Crystal; Case; Functional; Remark; Only stable charge [e]
diamond cubic silicon; substitutional As dopant complexed with a substitutional In dopant (As_Si–In_Si); HSE06; shallow levels aren't counted; 0